DFT results

Ca4Bi2S in #139 by r²SCAN+rVV10 → V_zz at the Bi nucleus -25.5 ×10²¹ V/m², Bi quadrupolar asymmetry parameter η_Q 0.00, Bi quadrupolar coupling constant C_Q (absolute value) 260 MHz, highest-frequency Bi NQR line 43.4 MHz, V_zz at the S nucleus 4.20 ×10²¹ V/m², S quadrupolar asymmetry parameter η_Q 0.00
Ba3O in #193 by r²SCAN+rVV10 → computed energy band gap 0.00 eV
Mg5CdO6 in #164 by LDA → computed energy band gap 2.51 eV
K2FeSi3O9 in #2 by r²SCAN+U → formation energy from the elements -2.57 eV atom⁻¹